Simulation summary

Nd-Ir compound NdIr2 (Fd-3m, No. 227)
functional: DFT-r2SCAN
electrons per atom (filled shells, Nd 5d): 2.3
band centre from the Fermi level (filled shells, Nd 5d): -2.96 eV
electrons per atom (filled shells, Ir 5d): 7.9
band centre from the Fermi level (filled shells, Ir 5d): -2.80 eV

Zr-Fe-In compound Zr2Fe2In (Cmmm, No. 65)
functional: DFT-r2SCAN
electrons per atom (filled shells, In 5p): 2.4
band centre from the Fermi level (filled shells, In 5p): -2.49 eV

VCrFeGe (F-43m)
functional: DFT-r2SCAN
electrons per atom (filled shells, V 3d): 3.9
band centre from the Fermi level (filled shells, V 3d): -2.61 eV
electrons per atom (filled shells, Cr 3d): 5.4
band centre from the Fermi level (filled shells, Cr 3d): -2.16 eV
electrons per atom (filled shells, Fe 3d): 7.0
band centre from the Fermi level (filled shells, Fe 3d): -2.30 eV

palladium tin antimonide (Pd8Sn2Sb) (C2/m, No. 12)
functional: DFT-r2SCAN
electrons per atom (filled shells, Pd 4d): 9.4
band centre from the Fermi level (filled shells, Pd 4d): -2.90 eV
electrons per atom (filled shells, Sn 5s): 1.4
band centre from the Fermi level (filled shells, Sn 5s): -8.12 eV
electrons per atom (filled shells, Sn 5p): 2.5
band centre from the Fermi level (filled shells, Sn 5p): -3.94 eV

CmSb5O12 (R-3m, No. 166)
functional: DFT-r2SCAN
electrons per atom (filled shells, Cm 6d): 1.0
band centre from the valence band top (filled shells, Cm 6d): -2.69 eV
electrons per atom (filled shells, Cm 5f): 7.1
band centre from the valence band top (filled shells, Cm 5f): -0.93 eV
electrons per atom (filled shells, Sb 5s): 1.0
band centre from the valence band top (filled shells, Sb 5s): -6.50 eV

MgPtAu2O4 (P2/m)
functional: DFT-r2SCAN
electrons per atom (filled shells, Pt 5d): 7.7
band centre from the valence band top (filled shells, Pt 5d): -5.08 eV
electrons per atom (filled shells, Au 5d): 9.5
band centre from the valence band top (filled shells, Au 5d): -3.67 eV
electrons per atom (filled shells, O 2p): 5.0
band centre from the valence band top (filled shells, O 2p): -5.40 eV

strontium palladium platinum antimonide (Sr2PdPt3Sb4) (P-4m2, No. 115)
functional: DFT-r2SCAN
electrons per atom (filled shells, Sb 5p): 3.6
band centre from the Fermi level (filled shells, Sb 5p): -3.72 eV

Ba2LaIrO6 (C2/m)
functional: DFT-r2SCAN
electrons per atom (filled shells, Ba 5p): 5.9
band centre from the Fermi level (filled shells, Ba 5p): -12.60 eV
electrons per atom (filled shells, La 5d): 1.4
band centre from the Fermi level (filled shells, La 5d): -3.80 eV
electrons per atom (filled shells, La 4f): 0.3
band centre from the Fermi level (filled shells, La 4f): -2.98 eV

lithium silver plutonium oxide (LiAg2PuO4) (P2/m, No. 10)
functional: r2SCAN+U
electrons per atom (filled shells, O 2p): 4.8
band centre from the valence band top (filled shells, O 2p): -3.09 eV

silver bromide (Ag5Br6) (C2/m, No. 12)
functional: r2SCAN+rVV10
electrons per atom (filled shells, Ag 4d): 9.9
band centre from the Fermi level (filled shells, Ag 4d): -2.77 eV
electrons per atom (filled shells, Br 4p): 5.5
band centre from the Fermi level (filled shells, Br 4p): -2.83 eV

La-Ir-Sn compound La5Ir4Sn10 (P4/mbm, No. 127)
functional: DFT-r2SCAN
electrons per atom (filled shells, La 5d): 2.2
band centre from the Fermi level (filled shells, La 5d): -2.32 eV
electrons per atom (filled shells, La 4f): 0.2
band centre from the Fermi level (filled shells, La 4f): -1.51 eV
electrons per atom (filled shells, Ir 5d): 8.1
band centre from the Fermi level (filled shells, Ir 5d): -2.54 eV

Ag-In-Ga-Sn compound AgIn2GaSn (P4/nmm, No. 129)
functional: DFT-r2SCAN
electrons per atom (filled shells, Ag 4d): 9.8
band centre from the Fermi level (filled shells, Ag 4d): -5.17 eV
electrons per atom (filled shells, In 5s): 1.3
band centre from the Fermi level (filled shells, In 5s): -4.97 eV
electrons per atom (filled shells, In 5p): 1.9
band centre from the Fermi level (filled shells, In 5p): -3.57 eV

Rb2IClF6 (P1, No. 1)
functional: DFT-r2SCAN
electrons per atom (filled shells, Rb 4p): 6.0
band centre from the valence band top (filled shells, Rb 4p): -8.55 eV
electrons per atom (filled shells, I 5p): 1.8
band centre from the valence band top (filled shells, I 5p): -6.96 eV
electrons per atom (filled shells, Cl 3p): 5.7
band centre from the valence band top (filled shells, Cl 3p): -0.18 eV

Ti4AuSiN2 (P-6m2, No. 187)
functional: DFT-r2SCAN
electrons per atom (filled shells, N 2p): 4.1
band centre from the Fermi level (filled shells, N 2p): -5.74 eV

Pb(H2SO4)(HSO4)2 (P-1, No. 2)
functional: r2SCAN+rVV10
electrons per atom (filled shells, S 3p): 1.3
band centre from the valence band top (filled shells, S 3p): -6.36 eV
electrons per atom (filled shells, O 2p): 4.9
band centre from the valence band top (filled shells, O 2p): -3.08 eV

yttrium zirconium nickel telluride (Y3Zr3NiTe2) (P-62m, No. 189)
functional: DFT-r2SCAN
electrons per atom (filled shells, Y 4d): 2.3
band centre from the Fermi level (filled shells, Y 4d): -1.90 eV
electrons per atom (filled shells, Zr 4d): 3.1
band centre from the Fermi level (filled shells, Zr 4d): -1.39 eV
electrons per atom (filled shells, Ni 3d): 8.7
band centre from the Fermi level (filled shells, Ni 3d): -2.42 eV